Simulation summary

crystalline HfZrN2 on a-ZrO2 by r²SCAN with HSE06 band edges (remark: a learned potential made the glass; doubtful) -> hole barrier 4.292 eV
Ba3NiRu2O9 (P-3m1) by r²SCAN+U -> electron mass (in the ab plane) 3.0 m_e
Al2InGa2As5 (Cm) by r2SCAN -> volume 23.8 Å³/atom
Sr2NBr (R-3m), holes by r²SCAN+SOC (remark: The holes are so heavy that they may hop rather than move in bands, which the calculation assumes) -> highest power factor over relaxation time (300 K) 15 ×10¹⁰ W/(m K² s), highest power factor over relaxation time (600 K) 22 ×10¹⁰ W/(m K² s), highest power factor over relaxation time (900 K) 25 ×10¹⁰ W/(m K² s)
AuRhO2 (P63/mmc) by PBEsol -> bulk modulus 194 GPa
GaAs (F-43m), Zn migration by the interstitial mechanism, zinc-blende, charge 0 by r2SCAN -> migration barrier (in all three dimensions) 1.27 eV
TiSn3S7Se (R3m), ε_[0001] = -2%, uniaxial by PBEsol+DMFT -> largest lasting moment of a d shell in the paramagnet 0.000 μB, largest instantaneous moment of a d shell 1.397 μB
Co4Ni4N (I4/mmm) by rev-vdW-DF2 -> density of states within about 0.2 eV of the Fermi level 1.453 states/eV per atom, spin polarisation near the Fermi level -60.84 %, largest spin moment on one atom 1.183 μB
KAsS3 (P21) by r²SCAN+rVV10 -> distance to the next valence band 0.28 eV
InSbS (C2/m), at a temperature of 300 K by r²SCAN+rVV10 -> cubic forces at classical thermal displacements percent of harmonic 19, four phonon percent of heat carrying phonons scattering 11, tunnelling percent of conductivity 1
Y2Ag7Al3 (P2/m) by r2SCAN -> wavelength (dip in reflectance) 420 nm, reflectance (dip in reflectance) 40 %
Sc4OsCl4 (C2/c) by r2SCAN -> elastic constant (C11) 72.9 GPa, elastic constant (C12) 41.7 GPa, elastic constant (C13) 31.3 GPa, elastic constant (C22) 81.9 GPa, elastic constant (C23) 30.7 GPa, elastic constant (C33) 134 GPa
C10H24N2NiO6 (C2) by HSE06 -> calculated least direct gap 5.75 eV
Ba2In5P5 (Pnma), O_P defect, Wyckoff position 4c at (0.38, 0.25, 0.51) by r²SCAN+rVV10 with HSE06 band edges -> emission width at 300 K (hole capture at charge 0) 0.22 eV
HfRu2Ge (Fm-3m), (110) surface, 4.4 Å film by r2SCAN -> mean distance to the nearest neighbour 2.582 Å, distance between the film's outermost nuclei 2.399 Å, shortest distance between two atoms 2.572 Å
amorphous H37C35B28 at 2.288 g/cm³ by r²SCAN with HSE06's shift (remark: a learned potential made the glass; this method failed a lab check: refractive index) -> refractive index at 633 nm 2.731
8H-SiC, (10-10) facet, top layer a half layer of Si2C2, then Si3C3 by r2SCAN -> work function 4.85 eV; vs lab value: SiC (phase not stated): work function = 3.5 eV (apparent (Richardson) work function, thermionic emission)
Ta2IrB2 (P4/mbm) by r2SCAN -> shear modulus 171 GPa, Young's modulus 435 GPa, Poisson ratio 0.27, density 16 g/cm³, hydrostatic bulk modulus 313 GPa, universal anisotropy index 0.46
Cu2Nb8O21 (C2/m), CB electrons by r²SCAN+SOC (remark: The undoped crystal's own electrons and holes change the coefficient by 10 μV/K or more up to 10¹⁹ per cm³ at 900 K, and the second set's often at heavier doping and lower temperature too. Those values hang on the gap, and on giving electrons and holes the same relaxation time. r2SCAN usually makes a gap too narrow. HSE06 gives these bands a gap of 2.09 eV) -> Seebeck coefficient at 600 K (doping 1e+18 per cm³) -715 μV/K, Seebeck coefficient at 600 K (doping 1e+19 per cm³) -519 μV/K, Seebeck coefficient at 600 K (doping 1e+20 per cm³) -321 μV/K, Seebeck coefficient at 600 K (doping 1e+21 per cm³) -125 μV/K
Y6SbAs2Te3 (C2/m) by r²SCAN+rVV10 -> shear modulus 44.1 GPa, Young's modulus 110 GPa, Poisson ratio 0.24, density 5.96 g/cm³, hydrostatic bulk modulus 70.6 GPa, universal anisotropy index 1.0
MgSc2SnO6 (R-3) by r2SCAN -> volume 12.0 Å³/atom
Pb3Zn3(TeO6)(PO4)2 (P321) by r2SCAN -> powder d 2.71 pm/V, largest d with pump and harmonic polarised alike 3.92 pm/V, Miller ratio 0.136 pm/V
PbSe2 (I4/mcm), V substituting for Pb, 6.25% V by r2SCAN (remark: doubtful: the moment doesn't fit the electron count, so bands are partly filled on this k-mesh) -> net spin moment of the cell 2 μB, largest spin moment on one atom 2.121 μB
Gd3UO4Cl4 (Pmm2) by r²SCAN+U -> electron mass (along b) 1.7 m_e, electron mass (along a) 1.7 m_e, electron mass (along c) 24 m_e
Rb4K4Se3S (Pm) by MACE-MPA-0 (machine-learned potential) -> formation energy -1.07 eV/atom
AcAgOSe (P4/nmm) by r2SCAN -> hole mass (in the ab plane) 0.56 m_e, hole mass (along c) 1.7 m_e
BaCaZnS3 (Cmcm) by PBEsol+D3(BJ) (remark: doubtful: it includes the strain energy of another functional's geometry) -> formation energy -1.83 eV/atom
BaAg2Zn3 (C2/m) by r2SCAN -> states at the Fermi level 0.39 per eV per atom
Cu2MgSiS4(010) on a CdZnTe2(100) [zincblende (110)] substrate by r²SCAN+rVV10 with HSE06 band edges -> valence offset (film less substrate) -0.68 eV, conduction offset (film less substrate) 0.90 eV
CuSi2N3 (Cmc21) by r²SCAN+rVV10 -> density 4.56 g/cm³, energy above competing phases 126 meV/atom, cohesive energy 5.61 eV/atom
C8H10N4O4S (P-1) by r²SCAN+rVV10 -> energy above hull 303 meV/atom, cohesive energy 4.65 eV/atom, density 1.69 g/cm³
Pr2Ni2Au (Cmmm) by r2SCAN -> density 9.44 g/cm³, energy above competing phases 12 meV/atom, states at Fermi level 0.79 per eV per atom